Computed values

SrMn2(P2O7)2 (P-1) / r2SCAN+U / root-mean-square displacement of phosphorus atoms along a at 298 K 0.071 angstrom / rms displacement u_rms of P along [010] at T = 298 K 0.073 angstrom / rms displacement of P along c at 298 K 0.076 angstrom / root-mean-square displacement of oxygen atoms along a at 298 K 0.099 angstrom / rms displacement u_rms of O along [010] at T = 298 K 0.103 angstrom / rms displacement of O along c at 298 K 0.101 angstrom
LiBa4CuO4(CO3)2 (I-42m) / r²SCAN / rms displacement of C along c at 298 K 0.091 angstrom / √⟨u_⊥c²⟩ of C at 298 K 0.092 angstrom / rms displacement of O along c at 298 K 0.125 angstrom / √⟨u_⊥c²⟩ of O at 298 K 0.115 angstrom
K3PS4 (Pnma) / r2SCAN+rVV10 / root-mean-square displacement of sulfur atoms along a at 298 K 0.139 angstrom / rms displacement u_rms of S along [010] at T = 298 K 0.147 angstrom / rms displacement of S along c at 298 K 0.141 angstrom
La4O4S3 (Amm2) / r²SCAN / root-mean-square displacement of sulfur atoms along a at 298 K 0.126 angstrom / rms displacement u_rms of S along [010] at T = 298 K 0.094 angstrom / rms displacement of S along c at 298 K 0.095 angstrom
K2LiAlH6 (R-3m) / r²SCAN / rms displacement of H along c at 298 K 0.163 angstrom / √⟨u_⊥c²⟩ of H at 298 K 0.164 angstrom
CuZn2AlSe4 (I-42m) / r²SCAN / rms displacement of Cu along c at 298 K 0.127 angstrom / √⟨u_⊥c²⟩ of Cu at 298 K 0.128 angstrom / rms displacement of Zn along c at 298 K 0.111 angstrom / √⟨u_⊥c²⟩ of Zn at 298 K 0.111 angstrom / rms displacement of Al along c at 298 K 0.093 angstrom / √⟨u_⊥c²⟩ of Al at 298 K 0.097 angstrom
double perovskite NaLa2IrO6 / r²SCAN / root-mean-square displacement of sodium atoms along a at 298 K 0.093 angstrom / rms displacement u_rms of Na along [010] at T = 298 K 0.088 angstrom / rms displacement of Na along c at 298 K 0.084 angstrom / root-mean-square displacement of lanthanum atoms along a at 298 K 0.086 angstrom / rms displacement u_rms of La along [010] at T = 298 K 0.078 angstrom / rms displacement of La along c at 298 K 0.083 angstrom
C3H5N9 (P-1) / r2SCAN+rVV10 / root-mean-square displacement of nitrogen atoms along a at 298 K 0.154 angstrom / rms displacement u_rms of N along [010] at T = 298 K 0.152 angstrom / rms displacement of N along c at 298 K 0.176 angstrom